{"compound": "MgAs2", "space_group": "#98", "method": "r2SCAN", "4s orbital population per As atom (occupied states)": 1.7, "barycentre of the filled part of the As 4s band referenced to the valence band edge E_v [eV]": -10.28, "4p orbital population per As atom (occupied states)": 3.8, "barycentre of the filled part of the As 4p band referenced to the valence band edge E_v [eV]": -2.44}
{"compound": "Cd4TeSeS2", "space_group": "I-42m", "system": "Pr on Cd's site, in the growth that favours it most", "method": "r2SCAN+rVV10 with HSE06 band edges", "formation energy with the Fermi level at midgap [eV]": 0.84}
{"compound": "CsNbS2", "space_group": "#187", "method": "PET-MAD-S 1.6 (machine-learned potential)", "average volume per atom [Å3/atom]": 23}
{"compound": "Pbcn W2C(010) on P41212 TeO2(100)", "method": "r2SCAN+rVV10", "remark": "this method failed a lab check: work of separation", "work of separation (WoS) [J m⁻²]": 3.39}